AgAu<sub>5</sub>Pd<sub>6</sub> (#10) by DFT-PBEsol → cell volume V (Z = 1) 188.1 Å³
ordered Cd<sub>0.5</sub>Zn<sub>0.5</sub>S<sub>0.5</sub>Se<sub>0.5</sub> (#160) by DFT (r2SCAN) → cell volume V (hexagonal axes) 576.3 Å³, number of atoms in the cell 24